Calculations on trigonal Fe2Ni7 (P-31m, no. 162) with r2SCAN yield a volume of the unit cell of 97.38 Å³, a number of atoms in the cell of 9 and a volume per atom of 10.82 Å³.

Calculations on Ba3Sr3Sn2O2 (R-3m) with MACE-MPA-0 (machine-learned potential) yield a volume of the unit cell (hexagonal axes) of 910.1 Å³ and a number of atoms in the cell of 30.

With PET-MAD-S 1.6 (machine-learned potential), we obtain for rhombohedral BrMg2P (R3m, no. 160) a volume of the unit cell (hexagonal axes, Z = 3) of 328.2 Å³.

With rev-vdW-DF2, we obtain for orthorhombic InSeTeTl (Fmmm, no. 69) a volume of the unit cell (Z = 8) of 986.6 Å³.